DFT results

HLE17 predicts that rhombohedral Pb4CdS2Se3 (#160) (at 4 GPa) has a calculated band gap E_g of 1.06 eV.
r2SCAN+rVV10 gives P-3m1 Hf2N2S(01-11) on F-43m BeS(110) a work of separation W_sep of 0.92 J m⁻², a smallest cross-interface atomic separation of 1.69 Å and an interfacial dipole shift of -1.01 eV.
DFT-r2SCAN predicts that orthorhombic BaPtIn2 (#63) has an interband imaginary permittivity ε″ at 3 eV of 11 and an interband imaginary permittivity ε″ at 5 eV of 4.8.
DFT-HSE06 predicts that monoclinic KBi(CO3)2 (#15) has a calculated minimum direct energy gap of 5.87 eV, a calculated band gap including spin-orbit coupling of 4.69 eV and a calculated smallest same-k valence-to-conduction gap with SOC of 4.72 eV.